## AgTa$_{3}$O$_{8}$ [P2$_{1}$/c]
DFT-r2SCAN results
mean Bader basin volume (Ag): 17.2 Å³
mean Bader basin volume (Ta): 9.4 Å³
mean Bader basin volume (O): 13.0 Å³

## BaSnO3 [Pnma]
DFT-r2SCAN results
mean Bader basin volume (Ba): 25.6 Å³
mean Bader basin volume (Sn): 12.8 Å³
mean Bader basin volume (O): 17.7 Å³